First-principles data

## TiTa(PO4)3 in No. 161
r2SCAN results
average QTAIM charge of Ti: 2.50 e
average QTAIM charge of Ta: 3.18 e
average QTAIM charge of P: 3.93 e
average QTAIM charge of O: -1.46 e

## Y4MgAg2Zn intermetallic in No. 166
r2SCAN results
atomic volume: 24 Å^3/atom